Pb16Zr3Ti12TeO48 (space group I4mm) was studied in r2SCANh, where its unit cell volume equals 2182 Å³, its number of atoms in the cell equals 160 and its volume per atom equals 13.64 Å³.
FeBi2 (space group I4/mcm, no. 140) was studied in PBEsol, where its conventional cell volume (12 atoms) equals 266.2 Å³ and its volume per atom equals 22.19 Å³.
Sn2GeSi (space group P-6m2, no. 187) was studied in PBEsol, where its unit cell volume equals 221.7 Å³, its number of atoms in the cell equals 8 and its volume per atom equals 27.71 Å³.
Zr4C2SSe (space group P-6m2, no. 187) was studied in MACE-MPA-0 (machine-learned potential), where its volume of the unit cell equals 128.4 Å³, its number of atoms in the cell equals 8 and its volume per atom equals 16.05 Å³.
Within r2SCAN+rVV10, Au2WSiTe5 (space group P-1, no. 2) is found to have a unit-cell volume (Z = 8) of 1932 Å³ and a volume per atom of 26.84 Å³.
Ca2Au2Sb (space group Immm, no. 71) was studied in r2SCAN+rVV10, where its conventional cell volume (Z = 2) equals 243.0 Å³.
Hf3CO2 (space group Immm, no. 71) was studied in HISS+SOC, where its unit cell volume (Z = 2) equals 143.8 Å³ and its volume per atom equals 11.98 Å³.
Nb2AuAl (space group I4/mmm, no. 139) was studied in vdW-DF3-opt1, where its unit cell volume (8 atoms) equals 132.7 Å³.